Formula; Symmetry; System; experiment; Functional; Remark; Result
BaNiO3; P6_3mc; scandium on the barium site, 1 of 6 replaced; -; TASK; -; "net spin moment of the cell 0.982 μB; largest spin moment on one atom 0.294 μB"
Li2BaMg2Si2; R-3m; Ba 3d core-level photoemission, reference: barium, in space group 229; -; r²SCAN; -; "binding energy from the Fermi level 780.13 eV; binding energy shift -0.37 eV; initial state part of the shift -0.88 eV; screening part of the shift 0.51 eV"
Nb3MoO6; P1; -; -; r2SCAN+U; -; magnetic moment 0.00 μB/atom
AsSe2; C2; -; -; r²SCAN; -; "shear modulus 6 GPa; Young's modulus 16 GPa"
C6H12Cl2GeSe2(110); Cmc2_1; Cl termination above Cl, Ge, H, CH2, 2 H, H, C, CSe and H; -; r2SCAN+rVV10; -; tensile surface stress averaged over directions 0.0 N/m
V6F13; P-1; -; -; r2SCAN+U; -; "effective density of valence states at 300 K 7.4e+20 per cm³; distance to the next valence band of its spin 0.00 eV; distance to the valence top of the other spin 0.24 eV"
C6H15BrN3NaO3; P31c; -; -; r2SCAN+rVV10; -; bulk modulus 23 GPa
Cd5SeTe4; R-3m; -; -; PBEsol; -; bulk modulus 59 GPa
Ca3In2Bi4; Pnnm; -; -; r2SCAN+rVV10; -; "nearest neighbours (In–Bi) 2.92 Å; nearest neighbours (Ca–Bi) 3.17 Å"
CsLaIn2Br6; R3; -; -; HSE06; -; "calculated widest gap near the Fermi level 3.511 eV; calculated gap between filled and empty levels 3.511 eV"
RuTa2O7F; Cmmm; -; -; r²SCAN; -; "gap slope with pressure 0.4 meV/GPa; calculated gap slope with log volume -0.10 eV; calculated least direct gap slope with log volume -0.37 eV; log moment slope with log volume 0.33; hydrostatic bulk modulus 240 GPa"
CaMg3Ir; P2_1/m; -; -; r²SCAN; -; "interband ε2 (3 eV) 7.8; interband ε2 (5 eV) 3.2"
Ag2TeF6; P42/mnm; -; -; r²SCAN; "has imaginary modes; without LO-TO splitting"; highest zone-center phonon 492 cm-1
La5S7; C2/m; -; -; r2SCAN+rVV10; metallic, and in good metals electrons carry most of the heat; "bulk over shear modulus 2.33; longitudinal sound speed 4.87 km/s; transverse sound speed 2.54 km/s; mean sound speed 2.84 km/s; Debye temperature 283 K; minimum lattice thermal conductivity 0.62 W/(m K)"
Sc2Ir5AlSi2; P4/mbm; -; -; r²SCAN; -; calculated band gap with spin-orbit coupling 0.00 eV
C13H12N4O9S; P-1; -; -; r2SCAN+rVV10; -; calculated least direct gap 2.44 eV
scheelite-type SrMoO4; I4_1/a; -; refractive index = 1.91 (at 589 nm); HSE06+BSE; -; "binding energy of the lowest direct exciton 1.766 eV; energy of the lowest bright exciton 3.791 eV; refractive index at 589 nm with excitons 1.978"
CoTeS2; R-3m; neutral cobalt-on-sulfur antisite defect, 28-atom supercell, referenced to the pure elements; -; LDA; doubtful: it includes the strain energy of another functional's geometry; formation energy 2.24 eV
BaAg2; P6/mmm; neutral Ag vacancy, Ag-rich; -; r²SCAN; -; "unrelaxed formation energy 0.66 eV; change of net moment 0.0 μB"
Cs3Y2ScSe3S3; Cm; -; -; r²SCAN; -; magnetic moment 0.00 μB/atom
tetragonal MgSiAs2(110)/tetragonal AgInS2(110) heterostructure; -; -; -; r2SCAN+rVV10 with HSE06 band edges; this method missed its lab check; "valence offset (film less substrate) 0.47 eV; conduction offset (film less substrate) 0.77 eV"
amorphous Hf64La36 oxide; -; -; -; r2SCAN+rVV10; a learned potential made the glass; "Cahill-Pohl minimum thermal conductivity at 300 K 0.81 W/(m K); Cahill-Pohl minimum thermal conductivity at high temperature 0.89 W/(m K); longitudinal speed of sound 4.55 km/s; transverse speed of sound 2.34 km/s"
K3Mn2SnCl9; P-3m1; -; -; r2SCAN+U+rVV10; -; "electrons per atom (filled shells, K 3p) 6.0; band centre from the valence band top (filled shells, K 3p) -13.44 eV; electrons per atom (filled shells, Mn 3d) 5.2; band centre from the valence band top (filled shells, Mn 3d) -3.48 eV; electrons per atom (filled shells, Sn 5s) 1.9; band centre from the valence band top (filled shells, Sn 5s) -4.58 eV"
film of cubic YH2(110) on rhombohedral GeTe(11-20); -; -; -; r2SCAN+rVV10 with HSE06 band edges; this method failed a lab check: a barrier's change between two metals on one substrate; electron barrier 0.327 eV